crystal  space group  system  experimental value  functional  result
4H-zinc(II) sulfide  P63mc  temperature: 300  ZnS (phase not stated): thermal conductivity 26.5 W/(m K) (273 K)  Boltzmann equation in the hybrid HSE06  mean phonon thermal conductivity at 300 K from Boltzmann transport with the HSE06 hybrid functional 30.16 W m-1 K-1; HSE06 lattice thermal conductivity along the least conductive direction at 300 K 29.3 W m-1 K-1; ratio of κ_L along the most conductive direction to that along the least conductive at 300 K (Boltzmann transport, HSE06) 1.05; HSE06-BTE average phonon linewidth normalized by frequency at 300 K 1.90 %; relative weight of the Wigner coherence term in κ_lat at 300 K (BTE with the HSE06 hybrid functional) 1.00 %
Mg3BeS4  P-43m  temperature: 300  -  Boltzmann equation in the hybrid HSE06  mean phonon thermal conductivity at 300 K from Boltzmann transport with the HSE06 hybrid functional 25.07 W m-1 K-1; HSE06 lattice thermal conductivity along the least conductive direction at 300 K 25.1 W m-1 K-1; ratio of κ_L along the most conductive direction to that along the least conductive at 300 K (Boltzmann transport, HSE06) 1.00; HSE06-BTE average phonon linewidth normalized by frequency at 300 K 0.67 %; relative weight of the Wigner coherence term in κ_lat at 300 K (BTE with the HSE06 hybrid functional) 1.68 %
Ga2GeO5  I41/amd  temperature: 300  -  Boltzmann equation in the hybrid HSE06  mean phonon thermal conductivity at 300 K from Boltzmann transport with the HSE06 hybrid functional 4.00 W m-1 K-1; HSE06 Boltzmann-transport lattice thermal conductivity κ_l along the poorest-conducting direction at 300 K 2.09 W m-1 K-1; ratio of κ_L along the most conductive direction to that along the least conductive at 300 K (Boltzmann transport, HSE06) 2.37; HSE06-BTE average phonon linewidth normalized by frequency at 300 K 5.05 %; relative weight of the Wigner coherence term in κ_lat at 300 K (BTE with the HSE06 hybrid functional) 18.18 %
Mg2AsN3  Cmc21  temperature: 300  -  Boltzmann equation in the hybrid HSE06  mean phonon thermal conductivity at 300 K from Boltzmann transport with the HSE06 hybrid functional 44.52 W m-1 K-1; HSE06 Boltzmann-transport lattice thermal conductivity κ_l along the poorest-conducting direction at 300 K 40.43 W m-1 K-1; ratio of κ_L along the most conductive direction to that along the least conductive at 300 K (Boltzmann transport, HSE06) 1.26; HSE06-BTE average phonon linewidth normalized by frequency at 300 K 0.62 %; relative weight of the Wigner coherence term in κ_lat at 300 K (BTE with the HSE06 hybrid functional) 0.64 %